DFT results

Compound & Space group & Functional & Remark & Result \\
\hline
Ni5Si2Te8 & #166 & r2SCAN & - & unit cell volume (hexagonal axes) 964.8 Å³; number of atoms in the cell 45 \\
MnFe6 & C2/m & MEAM (force field) & - & unit cell volume (14 atoms) 165.4 Å³ \\
Sn2SSe3 & #5 & PBE & doubtful: it relaxed to a cell whose proportions differ from the given one's by over 8% & unit cell volume 805.9 Å³; number of formula units Z 4 \\
Ta2NbRe2 & I4/mmm & r2SCAN & - & unit cell volume (Z = 2) 165.6 Å³ \\
HfTiPd2W2 & #44 & PET-OMat-S (machine-learned potential) & - & unit cell volume 207.7 Å³; number of formula units Z 2 \\
Y4ZnGa3 & #123 & r2SCAN & - & unit cell volume 180.7 Å³; number of formula units Z 1 \\
CoRh2In & #225 & PBEsol & - & unit cell volume 230.0 Å³; number of formula units Z 4 \\
SiC & #51 & GFN1-xTB (tight binding) & - & unit cell volume (Z = 4) 92.88 Å³; volume per atom 11.61 Å³ \\
Al3GaTeSeS2 & P1 & PBEsol & - & unit cell volume 412.5 Å³; number of formula units Z 2; volume per atom 25.78 Å³ \\
InP & - & SevenNet-l3i5 (machine-learned potential) & - & unit cell volume (8 atoms) 211.2 Å³ \\
AuGaSe2 & #164 & r2SCAN & - & unit cell volume (4 atoms) 81.71 Å³; volume per atom 20.43 Å³ \\
HfV2O5 & #14 & r2SCAN+U & - & unit cell volume 341.8 Å³; number of formula units Z 4 \\